Calculated properties

LaAsTe [Pnma] was studied in PBEsol, where its computed band gap equals 0.0 eV.
Within PBEsol, Sn3In3Au4Sb2 [R3m] (+0.5% (0001) biaxial strain) is found to have a volume of 25 Å³ per atom.
MnCo2As [Fm-3m] was studied in r2SCAN, where its site moments (Mn) equals 3.43 μB, its site moments (Co) equals 1.30 μB and its site moments (As) equals 0.05 μB.
Zn2Pt8Nb [C2/m] was studied in r2SCAN, where its field gradient Vzz (Nb) equals -1.70 ×10²¹ V/m², its field gradient's asymmetry (Nb) equals 0.54, its quadrupole coupling size (Nb) equals 13.2 MHz, its highest NQR line (Nb) equals 2.14 MHz, its field gradient Vzz (Zn) equals -2.19 ×10²¹ V/m² and its field gradient's asymmetry (Zn) equals 0.36.